Calculated properties

diamond cubic tin was studied in LAK, where its volume of the unit cell equals 304.4 Å³, its number of atoms in the cell equals 8 and its volume per atom equals 38.05 Å³.
CsFeSe₂ (C2/c) was studied in r²SCAN, where its volume of the unit cell equals 532.3 Å³ and its number of formula units Z equals 4.
Within mBEEF, Ta₅MoSi₂ (P-4m2) is found to have a volume of the unit cell (8 atoms) of 125.8 Å³ and a volume per atom of 15.73 Å³.
Cs₃AuBr₂ (I4/mmm) was studied in mBEEF, where its volume of the unit cell equals 610.2 Å³, its number of formula units Z equals 2 and its volume per atom equals 50.85 Å³.
Within GGA-PBEsol, InAlN₂ (R-3m) is found to have a volume of the unit cell (hexagonal axes) of 127.0 Å³ and a number of formula units Z of 3.
ScBiS (P4/nmm) was studied in GGA-PBEsol, where its volume of the unit cell equals 137.5 Å³ and its number of formula units Z equals 2.
Within PET-OMat-S (machine-learned potential), Si3Ge (P-4m2) is found to have a volume of the unit cell of 84.51 Å³ and a number of formula units Z of 1.
Within r²SCAN, Mg₂SeS (P-4m2) is found to have a volume of the unit cell of 97.72 Å³, a number of formula units Z of 1 and a volume per atom of 24.43 Å³.
Ac₂YTl₃Te₆ (C2/m) was studied in MACE-MPA-0 (machine-learned potential), where its volume of the unit cell (Z = 2) equals 938.5 Å³.
Within GGA-PBE, Fe₄O₄(P₂O₇) (C2) is found to have a volume of the unit cell (Z = 2) of 588.9 Å³.
Within GGA-PBEsol, HfZr₂Se₆ (Immm) is found to have a volume of the unit cell of 405.4 Å³, a number of formula units Z of 2 and a volume per atom of 22.52 Å³.
Within LDA, Ag2ZnGeTe4 (I-42m) is found to have a volume of the unit cell (16 atoms) of 462.6 Å³.